Calculated properties

Within r²SCAN, a (010) slab of RhPtGe (rhodium platinum germanide) (space group Pnma) is found to have a surface energy of 1.71 J/m2.

PtSiS(201) surface (space group P2_13) was studied in r²SCAN (remark: may be polar), where its surface energy equals 1.57 J/m2.

L21 AlRu2Nb(110) surface (4.3 Å film) was studied in MACE-MPA-0 (machine-learned potential), where its surface energy equals 2.28 J/m2.

Within vdW-DF-cx, intermetallic FeCo3(111) surface (space group Pm-3m) (8.0 Å film) (remark: doubtful: it includes the strain energy of another functional's geometry) is found to have a surface energy of 2.88 J/m2.

Within GGA-PBE, a (001) slab of BaNi2P2 (barium nickel phosphide) (space group I4/mmm) (no spin) is found to have a surface energy of 0.66 J/m2.

Within GGA-PBE, a (001) slab of Li2CrO3 (lithium chromium oxide) (space group C2/c) (7.0 Å film) is found to have a surface energy of 1.18 J/m2.

Within r2SCAN+rVV10, O3-type CrNaS2(11-20) surface (8.8 Å film) (remark: doubtful: it includes the strain energy of another functional's geometry) is found to have a surface energy of 1.12 J/m2.

intermetallic Ta2V(110) surface (space group I4/mmm) (11.2 Å film) was studied in GGA-PBEsol, where its surface energy equals 2.59 J/m2.